We ran PBEsol on monoclinic AlWN₃ (space group P2₁/m) and found that its K0 is 55 GPa.

We ran r2SCAN+rVV10 with HSE06 band edges on Se vacancy in Cd2ZnSe2S (space group Cmc21) (in the growth that favours it most) and found that its E_f(q = +2, EF = E_VBM) is -0.41 eV, its E_f(q = +1, EF = E_VBM) is 0.97 eV, its E_f(q = 0, EF = E_VBM) is 1.33 eV, its E_f(q = -1, EF = E_VBM) is 3.95 eV and its E_f(q = -2, EF = E_VBM) is 6.31 eV.

When tetragonal Nd₄Si₂O₇S₃ (space group I4₁/amd) is calculated with r2SCAN, the basal-plane hole effective mass is 24 m_e and the hole effective mass along [001] is 8.1 m_e.

When the (010) surface of In2AlAs2Sb (space group Cm) (6.5 Å film) is calculated with HSE06, the mean nearest-neighbor separation is 2.555 Å, the vertical distance between the film's topmost and bottommost nuclei is 5.077 Å and the shortest interatomic distance d_min is 2.420 Å.